DFT results

| Formula | Symmetry | Method | Remark | B/G ratio | Longitudinal wave velocity [km s⁻¹] | vt [km s⁻¹] | Average sound velocity [km s⁻¹] | Debye temperature TD [K] | Minimum lattice thermal conductivity [W/m-K] |
|---|---|---|---|---|---|---|---|---|---|
| C₁₂H₈O₁₀P₂W₂ | P1̄, No. 2 | r2SCAN+rVV10 | - | 1.89 | 2.71 | 1.51 | 1.68 | 210 | 0.56 |
| PdAu2 | C2/m | r²SCAN | metallic, and in good metals electrons carry most of the heat | 5.57 | 3.49 | 1.33 | 1.51 | 176 | 0.53 |